Computed values

ZrVSi2O7 in C2 was studied in r2SCAN+U, where its vibrational free energy (50 K) equals 87 meV/atom, its vibrational free energy (100 K) equals 86 meV/atom, its vibrational free energy (200 K) equals 79 meV/atom, its vibrational free energy (298 K) equals 66 meV/atom, its vibrational free energy (600 K) equals -5 meV/atom and its vibrational free energy (1000 K) equals -152 meV/atom. Within DFT-r2SCAN, FeSi-type OsSi in P213 is found to have a vibrational free energy (50 K) of 48 meV/atom, a vibrational free energy (100 K) of 46 meV/atom, a vibrational free energy (200 K) of 33 meV/atom, a vibrational free energy (298 K) of 12 meV/atom, a vibrational free energy (600 K) of -94 meV/atom and a vibrational free energy (1000 K) of -292 meV/atom. Within r2SCAN+rVV10, C20H20CoN2O8 in P-1 is found to have a vibrational free energy (50 K) of 206 meV/atom, a vibrational free energy (100 K) of 205 meV/atom, a vibrational free energy (200 K) of 200 meV/atom, a vibrational free energy (298 K) of 192 meV/atom, a vibrational free energy (600 K) of 148 meV/atom and a vibrational free energy (1000 K) of 53 meV/atom. Within r2SCAN+U, U2O(PO4)2 in Cmce is found to have a vibrational free energy (50 K) of 81 meV/atom, a vibrational free energy (100 K) of 79 meV/atom, a vibrational free energy (200 K) of 68 meV/atom, a vibrational free energy (298 K) of 50 meV/atom, a vibrational free energy (600 K) of -37 meV/atom and a vibrational free energy (1000 K) of -206 meV/atom. Ce2Ac2O7 in Fd-3m was studied in DFT-r2SCAN, where its vibrational free energy (50 K) equals 48 meV/atom, its vibrational free energy (100 K) equals 45 meV/atom, its vibrational free energy (200 K) equals 31 meV/atom, its vibrational free energy (298 K) equals 9 meV/atom, its vibrational free energy (600 K) equals -100 meV/atom and its vibrational free energy (1000 K) equals -303 meV/atom.